Computed values

At the HSE06 level, the (061) facet of CdC₁₀N₂H₈I₂ (Cmmm) (2 H (out of CdC₂N₂H₄) termination above 2 H, a half-occupied layer of C₈I₂, CdC₂N₂H₂ (out of CdC₂N₂H₄) and 2 H, from the bulk band edges) shows an E_vac − E_VBM of 5.65 eV.
At the HSE06 level, the (010) surface of InWO4 (Cmmm) (ending in O over InWO2, from the bulk band edges) shows an E_vac − E_VBM of 5.92 eV.
At the r²SCAN level, the (121) facet of orthorhombic perovskite YScO₃ (O termination above 2 O, O and O, from the bulk band edges) shows an E_vac − E_VBM of 6.73 eV.
At the r2SCAN+U level, the (001) facet of CsBa₂Cr₂F₁₁ (I4/mmm) (Cr termination above 4 F, from the bulk band edges) shows an E_vac − E_VBM of 6.72 eV.
At the r²SCAN level, the (001) facet of AgAuF₄ (I4/mcm) (a half-occupied layer of Ag termination above 2 F, from the bulk band edges) shows an E_vac − E_VBM of 5.86 eV.
At the LDA level, the (101) facet of Ca₃W₂N₆ (I4/mmm) (11.4 Å film) shows an E_vac − E_VBM of 3.96 eV.
According to r²SCAN, the (011) facet of SrGa₂S₄ (Fddd) (S termination above 3 S, from the bulk band edges) has an E_vac − E_VBM of 6.79 eV.
At the SOGGA level, the (11-20) facet of ordered Mg₀.₅Cd₀.₂₅Hg₀.₂₅Te (P3m1) (6.9 Å film) shows an E_vac − E_VBM of 5.43 eV.
According to HSE06, the (001) facet of weberite-type Pr₃NbO₇ (Pr₂O₃ termination above 2 O, from the bulk band edges) (remark: 4f levels left out) has an E_vac − E_VBM of 5.16 eV.
At the TM level, a nanosheet of ordered In₀.₅Ga₀.₅S₀.₅Te₀.₅ (R3m) (2 layers) (remark: doubtful) shows an E_vac − E_VBM of 5.98 eV.
According to r2SCAN+rVV10, the (011) facet of Ga₂TiO₅ (Cmcm) has an E_vac − E_VBM of 7.09 eV.
According to HSE06, the (100) facet of C₈H₂₄Cl₄N₂Pb (Cmc2₁) (H termination above 2 H, C and C, from the bulk band edges) has an E_vac − E_VBM of 5.83 eV.